Calculated properties

We ran r2SCAN on orthorhombic BaIrH₅ (barium iridium hydride) (Pna2₁) and found that its volume per atom is 11.6 Å³/atom. When monoclinic C₆H₆Li₂O₆ (C2/m) is calculated with r2SCAN+rVV10, the K/μ is 2.26, the longitudinal wave velocity is 5.94 km/s, the speed of sound (transverse waves) is 3.14 km/s, the average sound velocity is 3.51 km/s, the Debye temperature is 507 K and the minimum lattice thermal conductivity κ_min is 1.6 W/(m K).